Calculated properties

1. Cs2AcLaSeS3 (space group Pm): MACE-MPA-0+D3(BJ) (machine-learned potential) volume of the unit cell 268.2 Å³, number of formula units Z 1, volume per atom 33.53 Å³
2. I2Ni2OS (space group Pmm2): LDA (remark: doubtful: it relaxed to a cell whose proportions differ from the given one's by over 8%) cell volume V 112.2 Å³, number of formula units Z 1
3. AgIr2Rh3 (space group P3m1): r2SCAN cell volume (Z = 1) 87.15 Å³
4. CoPdSi2 (space group P21): PBEsol unit cell volume (Z = 2) 97.34 Å³